Calculations on Cs2RbScBr6 (cesium rubidium scandium bromide) (#59) with r2SCAN+rVV10 yield a hole mass along the a-axis of 1.3 m_0, a mh* (∥ c) of 6.3 m_0 and a hole effective mass along the b axis of 6.9 m_0.
With DFT-r2SCAN, we obtain for Na2CaHfO4 (sodium calcium hafnium oxide) (#10) a hole effective mass along the b axis of 0.75 m_0, a hole mass along the a-axis of 1.8 m_0 and a hole effective mass mh* normal to the (001) plane of 32 m_0.
Calculations on Gd2H2ICl3 (P3m1) with r2SCAN+rVV10 yield a hole eff. mass (ab plane) of 1.1 m_0.
Calculations on Li4Tb3BiS8 (lithium terbium bismuth sulfide) (#166) with DFT-r2SCAN yield a hole eff. mass (ab plane) of 0.61 m_0 and a mh* (∥ c) of 1.2 m_0.
Calculations on NaInGa2I4 (P2/m) with r2SCAN+rVV10 yield a hole effective mass mh* at 8° to the [101] axis of 0.22 m_0 and a hole effective mass perpendicular to that direction of 0.21 m_0.
With r2SCAN+U, we obtain for Fe1 Li1 O14 P4 V1 (#1) a hole effective mass at 11° from the a* axis of 12 m_0 and a mh* (11° from b) of 29 m_0.
With r2SCAN+U+rVV10, we obtain for KTl2WCl8 (potassium thallium tungsten chloride) (#10) a hole band mass in a direction inclined at 4° to [001] of 0.58 m_0, a hole effective mass along the b axis of 1.1 m_0 and a hole effective mass at 4° from the a* axis of 6.0 m_0.
With DFT-r2SCAN, we obtain for TmAc2ScS6 (thulium actinium scandium sulfide) (#14) a mh at 7° to the (001) plane normal of 0.33 m_0, a hole effective mass along the b axis of 1.2 m_0 and a mh at 7° to [100] of 1.3 m_0.
Calculations on Na3TiCl7 (sodium titanium chloride) (#8) with r2SCAN+rVV10 yield a mh* along [101] of 0.71 m_0.
Calculations on Rb2KSn2Cl7 (rubidium potassium tin chloride) (#12) with r2SCAN+rVV10 yield a mh at 5° to the (001) plane normal of 0.97 m_0, a mh at 5° to [100] of 1.2 m_0 and a hole effective mass along the b axis of 2.2 m_0.
Calculations on Sb2O2(SO4) (P21212) with r2SCAN+rVV10 yield a hole effective mass along the b axis of 1.6 m_0, a hole mass along the a-axis of 2.5 m_0 and a mh* (∥ c) of 5.1 m_0.
With r2SCAN+rVV10, we obtain for RbK3S2 (rubidium potassium sulfide) (#115) a hole eff. mass (ab plane) of 9.2 m_0 and a mh* (∥ c) of 4.1 m_0.
Calculations on KNaLi2(SO4)2 (P212121) with DFT-r2SCAN yield a hole effective mass along the b axis of 3.7 m_0.
Calculations on As2 Mn1 O6 (#162) with r2SCAN+U yield a hole eff. mass (ab plane) of 10 m_0 and a mh* (∥ c) of 14 m_0.
With r2SCAN+rVV10, we obtain for HgScBr3 (mercury scandium bromide) (#148) a hole eff. mass (ab plane) of 0.64 m_0 and a mh* (∥ c) of 13 m_0.
Calculations on Cs2TiS3 (cesium titanium sulfide) (#63) with r2SCAN+rVV10 yield a mh* (∥ c) of 0.31 m_0 and a hole effective mass along the b axis of 8.2 m_0.